First-principles data

## rock-salt EuO
HSE06 hybrid DFT results
computed gap of one spin: 4.85 eV

## Cl4H8HgN2 (#64)
HSE06+D3 results
volume: 15 Å³/atom

## As2Ba3O16P4 (#15), native O interstitial
HSE06 hybrid DFT results
remark: further charges may be stable
transition level above valence band (0/-2): 2.95 eV
transition level below conduction band (0/-2): 3.22 eV

## thortveitite-type Cd2O7V2
r2SCAN meta-GGA results
bulk modulus: 95 GPa

## H4LiPd3 (#55)
r2SCAN with the coupling to phonons results
Sommerfeld coefficient γ in r2SCAN: 5.87 mJ/(mol K²)

## LiTaSe2 (P-6m2)
GGA-PBEsol results
remark: without LO-TO splitting
highest zone-center phonon frequency: 265 cm-1

## IrLu2MgO6 (#148)
r2SCAN meta-GGA results
remark: doubtful: the run may have ended in a false, metastable or unconverged electronic or spin state
lowest optical phonon at the zone centre (negative if imaginary): -665.8 cm⁻¹

## Cu2MgSbS4 (I-42m)
r2SCAN meta-GGA results
states at the Fermi level: 0.43 per eV per atom

## amorphous In2O3, Mn on In's site
HSE06 hybrid DFT results
remark: this method missed its lab check; a learned potential made the glass
standard deviation over sites of the vertical level above valence band (charge +2 to +1): 0.30 eV
standard deviation over sites of the vertical level above valence band (charge 0 to +1): 0.14 eV
standard deviation over sites of the vertical level above valence band (charge -1 to 0): 0.26 eV

## GaSe0.25S0.75 (#194), random-alloy phase
r2SCAN+rVV10 results
mean nearest neighbour distances (Ga–Se): 2.44 Å
mean nearest neighbour distances (Ga–S): 2.33 Å

## InP5 (#26)
HSE06 + spin-orbit coupling results
undoped conductivity over relaxation time (a, 600 K): 0.00094 ×10¹⁸ per Ω m s
undoped conductivity over relaxation time (a, 900 K): 0.027 ×10¹⁸ per Ω m s
undoped conductivity over relaxation time (b, 600 K): 0.0012 ×10¹⁸ per Ω m s
undoped conductivity over relaxation time (b, 900 K): 0.039 ×10¹⁸ per Ω m s
undoped conductivity over relaxation time (c, 600 K): 0.0011 ×10¹⁸ per Ω m s
undoped conductivity over relaxation time (c, 900 K): 0.043 ×10¹⁸ per Ω m s

## La8MgY2 (#12)
r2SCAN meta-GGA results
colour CIELAB (L*): 85
colour CIELAB (a*): 0.00
colour CIELAB (b*): 0.00
colour CIELAB (C*): 0.00